1. monoclinic Li3FeF6 [C2]: r2SCAN+U unit cell volume (20 atoms) 204.4 Å³
2. trigonal TlMgNpBr6 [P-31c]: r2SCAN+U unit cell volume (18 atoms) 652.5 Å³, volume per atom 36.25 Å³
3. tetragonal WRuIr2 [I-4m2]: HSE06 unit cell volume 113.4 Å³, number of atoms in the cell 8
4. monoclinic YScF6 [C2]: r2SCAN unit cell volume 295.5 Å³, number of formula units Z 2, volume per atom 18.47 Å³
5. L12 TaRh3 [Pm-3m]: PBEsol unit cell volume 56.89 Å³, number of atoms in the cell 4
6. Hf2Ta2Al3 [P6/mmm]: r2SCAN unit cell volume (7 atoms) 124.0 Å³, volume per atom 17.72 Å³
7. Mg2V2O7 [C2/c]: HSE06 unit cell volume (Z = 4) 590.9 Å³
8. monoclinic PtSiS [P21/c]: r2SCAN unit cell volume (Z = 4) 201.8 Å³
9. Ga4TeSeS2 [P3m1]: PET-OMAD-S+D3(BJ) (machine-learned potential) unit cell volume 180.8 Å³, number of formula units Z 1
10. tetragonal LaY4Cd5 [P4/mmm]: r2SCAN unit cell volume (10 atoms) 268.8 Å³
11. triclinic Ba2PbO3 [P-1]: HSE06 unit cell volume 273.5 Å³, number of formula units Z 2
12. T1-Mo5Si3: MS2 unit cell volume 452.2 Å³, number of atoms in the cell 32
13. Sr4Rh2Au2CN [I4/mmm]: WC unit cell volume (Z = 2) 435.5 Å³
14. PdAsH [Imma]: r2SCAN unit cell volume 157.2 Å³, number of formula units Z 4
15. rhombohedral BeZn4Se5 [R3m]: r2SCAN unit cell volume (hexagonal axes) 649.3 Å³, number of formula units Z 3
16. MoFe2P12 [Pbcn]: r2SCAN unit cell volume 865.2 Å³, number of atoms in the cell 60, volume per atom 14.42 Å³
17. MoFe2Ni [P4/mmm]: r2SCAN unit cell volume (Z = 1) 47.84 Å³
18. cubic Fe3Ge [Fm-3m]: MS2 unit cell volume 184.1 Å³, number of formula units Z 4
19. monoclinic Ta3CoB4 [C2/m]: r2SCAN unit cell volume (Z = 4) 331.8 Å³, volume per atom 10.37 Å³
20. tetragonal GaAl4As2Sb3 [I-4m2]: PET-OMAD-S (machine-learned potential) unit cell volume (20 atoms) 530.2 Å³, volume per atom 26.51 Å³
21. CrB-type ZrPd: r2SCAN unit cell volume 152.6 Å³, number of atoms in the cell 8
22. Tl3PbBi [C2/m]: r2SCAN+rVV10 unit cell volume 608.4 Å³, number of formula units Z 4
23. U4Tc7Si6 [Im-3m]: r2SCAN unit cell volume 551.1 Å³, number of formula units Z 2
24. orthorhombic Ca2BeSbBi [Cmc21]: r2SCAN unit cell volume (Z = 4) 547.6 Å³
25. monoclinic Pb2Ca2IBr7 [Cm]: PET-OMat-S+D3(BJ) (machine-learned potential) unit cell volume 837.9 Å³, number of formula units Z 2
26. HfSn2 [Cmcm]: r2SCAN-L unit cell volume (12 atoms) 273.7 Å³
27. monoclinic Ag2CdGeSeSTe2 [Cm]: rev-vdW-DF2 unit cell volume (16 atoms) 463.8 Å³, volume per atom 28.99 Å³
28. orthorhombic MgZnS2 [Pmmn]: r2SCAN unit cell volume 135.0 Å³, number of atoms in the cell 8, volume per atom 16.87 Å³
29. orthorhombic BiSeI [Pnma]: r2SCAN+D4 unit cell volume (Z = 4) 404.0 Å³
30. Sn2GeSiO8 [Imm2]: revTPSS unit cell volume 253.5 Å³, number of formula units Z 2
31. tetragonal In2GaAs3 [I-4m2]: PET-OMat-S (machine-learned potential) unit cell volume (12 atoms) 331.9 Å³, volume per atom 27.66 Å³
32. tetragonal Sr2IrN2 [I4/mmm]: r2SCAN unit cell volume (10 atoms) 190.7 Å³, volume per atom 19.07 Å³